HSE gives MgZr3Cu2NiAl2 (space group Amm2) an average DOS within approximately ±0.2 eV of the Fermi level of 0.331 states/eV per atom.
r²SCAN predicts that Ta2VWN4 (space group P3m1) ((0001) biaxial strain, ε = -2.4%) has an average DOS within approximately ±0.2 eV of the Fermi level of 0.225 states/eV per atom, an energy relative to the unstrained structure of 29.98 meV atom⁻¹ and a direction-averaged in-plane stress σ_ip (positive for tension) of -20.38 GPa.